First-principles data

With r2SCAN, we obtain for Au<sub>2</sub>CuBa<sub>3</sub> [Pnma] an average Bader volume of Ba of 32.4 Å³, an average Bader volume of Cu of 22.7 Å³ and an average Bader volume of Au of 40.5 Å³.
Calculations on Y2Cr3O12 [Pba2] with r2SCAN yield an average Bader volume of Y of 12.6 Å³, an average Bader volume of Cr of 7.2 Å³ and an average Bader volume of O of 16.7 Å³.
With r2SCAN, we obtain for In<sub>2</sub>Pd<sub>4</sub>SrBa [P-6m2] an average Bader volume of Ba of 29.3 Å³, an average Bader volume of Sr of 20.5 Å³, an average Bader volume of Pd of 25.1 Å³ and an average Bader volume of In of 24.5 Å³.
Calculations on Ir<sub>4</sub>Co<sub>2</sub>Fe<sub>3</sub> [C2/m] with r2SCAN yield an average Bader volume of Fe of 9.8 Å³, an average Bader volume of Co of 10.2 Å³ and an average Bader volume of Ir of 16.7 Å³.
With r2SCAN+U+rVV10, we obtain for Ag<sub>2</sub>CuSe<sub>2</sub>O<sub>6</sub> [C2/m] an average Bader volume of Ag of 19.8 Å³, an average Bader volume of Cu of 12.7 Å³, an average Bader volume of Se of 16.2 Å³ and an average Bader volume of O of 12.8 Å³.
With r2SCAN, we obtain for CuCoHf<sub>4</sub>P<sub>2</sub> [Pm] an average Bader volume of Hf of 14.3 Å³, an average Bader volume of Co of 16.9 Å³, an average Bader volume of Cu of 17.0 Å³ and an average Bader volume of P of 19.5 Å³.
Calculations on ZnCu<sub>14</sub>Rh [Amm2] with r2SCAN yield an average Bader volume of Rh of 15.6 Å³, an average Bader volume of Cu of 11.5 Å³ and an average Bader volume of Zn of 11.1 Å³.
Calculations on IrNbCa [P4/nmm] with r2SCAN yield an average Bader volume of Ca of 16.0 Å³, an average Bader volume of Nb of 16.4 Å³ and an average Bader volume of Ir of 37.9 Å³.
Calculations on Ca<sub>2</sub>Cr(PO<sub>4</sub>)<sub>2</sub>·2H<sub>2</sub>O [P-1] with r2SCAN+U yield an average Bader volume of Ca of 11.7 Å³, an average Bader volume of Cr of 10.7 Å³, an average Bader volume of H of 1.5 Å³, an average Bader volume of P of 2.8 Å³ and an average Bader volume of O of 14.7 Å³.
Calculations on SrZn2As2 [I4/mmm] with r2SCAN yield an average Bader volume of Sr of 20.3 Å³, an average Bader volume of Zn of 14.2 Å³ and an average Bader volume of As of 30.0 Å³.
With r2SCAN+rVV10, we obtain for Al<sub>2</sub>La<sub>5</sub>Se<sub>2</sub> [Cmce] an average Bader volume of La of 26.3 Å³, an average Bader volume of Al of 31.8 Å³ and an average Bader volume of Se of 32.6 Å³.
Calculations on Ni3(PO4)2 [Cmce] with r2SCAN+U yield an average Bader volume of Ni of 8.5 Å³, an average Bader volume of P of 2.8 Å³ and an average Bader volume of O of 11.8 Å³.
With r2SCAN, we obtain for Mg8NiCu2 [C2/m] an average Bader volume of Mg of 8.0 Å³, an average Bader volume of Ni of 49.1 Å³ and an average Bader volume of Cu of 43.4 Å³.
With r2SCAN, we obtain for Ba3CaMg8 [R3m] an average Bader volume of Ba of 33.6 Å³, an average Bader volume of Ca of 19.7 Å³ and an average Bader volume of Mg of 33.9 Å³.
Calculations on FeMn<sub>3</sub>Ti<sub>2</sub> [P6<sub>3</sub>/mmc] with r2SCAN yield an average Bader volume of Ti of 10.7 Å³, an average Bader volume of Mn of 14.2 Å³ and an average Bader volume of Fe of 15.0 Å³.
With r2SCAN, we obtain for Al<sub>3</sub>Pd<sub>2</sub>Eu [P6/mmm] an average Bader volume of Eu of 19.1 Å³, an average Bader volume of Pd of 27.1 Å³ and an average Bader volume of Al of 12.1 Å³.